Calculated properties

crystal; symmetry; theory; cell volume V (4 atoms) [Å³]; volume per atom [Å³]
FeRh2Zn; P4/mmm; PET-OMat-S (machine-learned potential); 54.72; 13.68